Computed values

rhombohedral CaZrO₃ (space group R3̄c) by r2SCAN => mean electron mass 0.74 electron masses
orthorhombic C₁₃H₉MnNO₅ (space group Imma) by r2SCAN+rVV10 => mean electron mass 4.80 electron masses
orthorhombic K₃Mn₂Br₃Cl₄ (space group Immm) by r2SCAN+U+rVV10 => mean electron mass 0.85 electron masses
half-Heusler ScNiBi (space group F4̄3m) by r2SCAN => mean electron mass 0.73 electron masses
orthorhombic HgBeS₂ (space group Pna2₁) by r2SCAN => mean electron mass 0.27 electron masses
monoclinic Rb₃CePu₂S₆ (space group C2/m) by r2SCAN+rVV10 => mean electron mass 15.00 electron masses
orthorhombic ordered NaSn₀.₅Si₀.₅S₂ (space group Pmn2₁) by r2SCAN+rVV10 => mean electron mass 0.53 electron masses
monoclinic GaAtCl (space group C2/m) by r2SCAN+rVV10 => mean electron mass 0.36 electron masses
monoclinic ordered Cd₂Sn₀.₅Si₀.₅O₄ (space group P2/m), at a pressure of 6 GPa by PBEsol => mean electron mass 0.17 electron masses
monoclinic CsAuI₂ (space group C2/m) by r2SCAN+rVV10 => mean electron mass 0.62 electron masses
monoclinic BaAgVS₄ (space group P2₁/m) by r2SCAN+rVV10 => mean electron mass 1.90 electron masses
hexagonal HgO, (101̄0) biaxial strain, ε = -0.75% by HSE06+D3 => mean electron mass 1.23 electron masses
orthorhombic MgGe₂S₂Se (space group Immm) by mTASK => mean electron mass 0.18 electron masses
monoclinic CsS₂IO₈ (space group C2/m) by r2SCAN => mean electron mass 0.93 electron masses
thortveitite-type In₂Si₂O₇, under uniaxial strain of +1.6% in the [001] direction by r2SCAN => mean electron mass 0.38 electron masses
rhombohedral Cd₃PbSe₄ (space group R3m) by r2SCAN => mean electron mass 0.24 electron masses